Computed values

r2SCAN predicts that MnPd2Pt (space group P4/mmm) has a formation energy relative to the convex hull of 0.0 meV atom⁻¹, an atomization energy per atom of 4.69 eV atom⁻¹, a DOS(E_F) of 0.90 per eV per atom, a band value of the electronic specific heat coefficient of 8.48 mJ/(mol K²), a calculated density of 12.92 g/cm^3 and a SOC-corrected formation energy of -0.408 eV atom⁻¹.
In experiments on Cu0.5Ti0.5 (alloy, amorphous), the Sommerfeld coefficient is 4.24 mJ/(mol K²) (melt-spun ribbon, pulse calorimetry). In experiments on Ti50Cu50 (amorphous), the density is 6.25 g/cm³. r2SCAN predicts that γ-TiCu has a formation energy relative to the convex hull of 0.0 meV atom⁻¹, an atomization energy per atom of 4.43 eV atom⁻¹, a DOS(E_F) of 0.58 per eV per atom, a band value of the electronic specific heat coefficient of 2.76 mJ/(mol K²) and a calculated density of 6.56 g/cm^3.
r2SCAN predicts that Co2FeSi (space group P4/mmm) has a formation energy relative to the convex hull of 50 meV atom⁻¹, an atomization energy per atom of 5.06 eV atom⁻¹, a DOS(E_F) of 0.25 per eV per atom, a band value of the electronic specific heat coefficient of 2.36 mJ/(mol K²) and a calculated density of 7.62 g/cm^3.
r2SCAN predicts that SrIrGa3 (space group I4mm) has a formation energy relative to the convex hull of 44 meV atom⁻¹, an atomization energy per atom of 4.05 eV atom⁻¹, a DOS(E_F) of 0.47 per eV per atom, a band value of the electronic specific heat coefficient of 5.55 mJ/(mol K²), a calculated density of 7.99 g/cm^3 and a SOC-corrected formation energy of -0.553 eV atom⁻¹.
r2SCAN gives Pt7Ge2B2 (space group Cmmm) a formation energy relative to the convex hull of 75 meV atom⁻¹, an atomization energy per atom of 5.73 eV atom⁻¹, a DOS(E_F) of 0.21 per eV per atom, a band value of the electronic specific heat coefficient of 5.5 mJ/(mol K²), a calculated density of 15.84 g/cm^3 and a SOC-corrected formation energy of -0.246 eV atom⁻¹.
r2SCAN gives Pu3F8 (space group Pm-3m) a formation energy relative to the convex hull of 71 meV atom⁻¹, an atomization energy per atom of 5.52 eV atom⁻¹, a DOS(E_F) of 0.76 per eV per atom, a band value of the electronic specific heat coefficient of 19.8 mJ/(mol K²), a calculated density of 7.81 g/cm^3 and a SOC-corrected formation energy of -3.934 eV atom⁻¹.
r2SCAN predicts that ErFe2B2 (space group I4/mmm) has a formation energy relative to the convex hull of 46 meV atom⁻¹, a DOS(E_F) of 0.29 per eV per atom, a band value of the electronic specific heat coefficient of 3.45 mJ/(mol K²), a calculated density of 8.80 g/cm^3 and a M_tot (excl. 4f) of 3.22 μB per formula unit.
r2SCAN gives La2FeRuSi2 (space group P-4m2) a formation energy relative to the convex hull of 75 meV atom⁻¹, an atomization energy per atom of 5.32 eV atom⁻¹, a DOS(E_F) of 0.66 per eV per atom, a band value of the electronic specific heat coefficient of 9.36 mJ/(mol K²) and a calculated density of 6.52 g/cm^3.
r2SCAN predicts that LaZrIn6 (space group P4/mmm) has a formation energy relative to the convex hull of 22 meV atom⁻¹, an atomization energy per atom of 3.45 eV atom⁻¹, a DOS(E_F) of 0.36 per eV per atom, a band value of the electronic specific heat coefficient of 6.88 mJ/(mol K²) and a calculated density of 7.74 g/cm^3.
r2SCAN predicts that MnPd4In3 (space group P4/mmm) has a formation energy relative to the convex hull of 7 meV atom⁻¹, an atomization energy per atom of 3.91 eV atom⁻¹, a DOS(E_F) of 0.38 per eV per atom, a band value of the electronic specific heat coefficient of 7.04 mJ/(mol K²) and a calculated density of 10.17 g/cm^3.
r2SCAN predicts that La2Ir2Ge2C (space group C2/m) has a formation energy relative to the convex hull of 5 meV atom⁻¹, an atomization energy per atom of 6.16 eV atom⁻¹, a DOS(E_F) of 0.59 per eV per atom, a band value of the electronic specific heat coefficient of 9.73 mJ/(mol K²), a calculated density of 9.84 g/cm^3 and a SOC-corrected formation energy of -0.799 eV atom⁻¹.
r2SCAN predicts that Ta4CTe5 (space group C2/m) has a formation energy relative to the convex hull of 60 meV atom⁻¹, an atomization energy per atom of 5.52 eV atom⁻¹, a DOS(E_F) of 0.32 per eV per atom, a band value of the electronic specific heat coefficient of 7.5 mJ/(mol K²), a calculated density of 9.72 g/cm^3 and a SOC-corrected formation energy of -0.434 eV atom⁻¹.